DFT results

When CrMn3As4 [P2/m] is calculated with DFT (r2SCAN), the total magnetic moment per atom is 1.78 μB/atom.

When Gd4Mn3O12 [P-1] is calculated with DFT (r2SCAN), the total magnetic moment per atom is 0.00 μB/atom.

When Y2Sc3Ni3 [Cmcm] is calculated with DFT (r2SCAN) (remark: the magnetic order is undecided), the total magnetic moment per atom is 0.02 μB/atom.

When VCrCl4I2 [C2/m] is calculated with hybrid DFT (HSE06) (remark: not the ground state), the total magnetic moment per atom is 0.62 μB/atom.

We ran DFT (r2SCAN) on EuTi(PO4)2 [C2] and found that its total magnetic moment per atom is 0.58 μB/atom.

When SrMgZn [P-62m] is calculated with DFT (r2SCAN), the total magnetic moment per atom is 0.07 μB/atom.

We ran hybrid DFT (HSE06) on a thin film exposing the (100) face of Mn2Hg5 (≈10 Å thick, Hg → Cd substitution at the outermost Hg sites) and found that its total magnetic moment per atom is 1.22 μB/atom.

When LaMn2GeSi [I4mm] (magnetic moments reversed on every other (001) plane) is calculated with PBEsol+SOC, the total magnetic moment per atom is 0.00 μB/atom.

We ran DFT (r2SCAN) on Ba2EuReO6 [Fm-3m] and found that its total magnetic moment per atom is 0.80 μB/atom.

When CoNi3Pd2 [P3m1] (in the CoNi3Cu2 lattice) is calculated with DFT (r2SCAN), the total magnetic moment per atom is 0.73 μB/atom.

We ran DFT-PBEsol on Sc2HfTaRu4 [P4/mmm] and found that its total magnetic moment per atom is 0.00 μB/atom.

When MnNi3Ga2 [P-3m1] (+1.5% equibiaxial strain in (0001)) is calculated with HSEsol, the total magnetic moment per atom is 0.98 μB/atom.

When V5MoFe2 [I4/mmm] is calculated with DFT (r2SCAN), the total magnetic moment per atom is 0.13 μB/atom.

When BaSn2 [P-3m1] is calculated with HSE06+D3, the total magnetic moment per atom is 0.00 μB/atom.

When Cs3RbCo2Br8 [P-3m1] is calculated with r²SCAN+U+rVV10, the total magnetic moment per atom is 0.00 μB/atom.

When Zn3GeO5 [Pmn2_1] is calculated with DFT (r2SCAN), the total magnetic moment per atom is 0.00 μB/atom.

When Mn23B6 [Fm-3m] is calculated with DFT (r2SCAN), the total magnetic moment per atom is 0.23 μB/atom.

When Cs3Ag2NpBr9 [P-3m1] is calculated with r²SCAN+U, the total magnetic moment per atom is 0.00 μB/atom.

We ran r²SCAN+rVV10 on Tl5CeSe4 [C2/m] and found that its total magnetic moment per atom is 0.00 μB/atom.

When alpha-Na3AlH6 is calculated with DFT (r2SCAN), the total magnetic moment per atom is 0.00 μB/atom.

When TbMgSb [P4/nmm] is calculated with r²SCAN+rVV10 (remark: 4f moments left out), the total magnetic moment per atom is 0.00 μB/atom.

We ran r²SCAN+rVV10 on K3FeS3 [P21/c] and found that its total magnetic moment per atom is 0.00 μB/atom.

When Fe3Ga4Ge3 [Im-3m] is calculated with DFT (r2SCAN), the total magnetic moment per atom is 0.00 μB/atom.

When Hf4V2CN [P-3m1] is calculated with DFT-PBEsol, the total magnetic moment per atom is 0.23 μB/atom.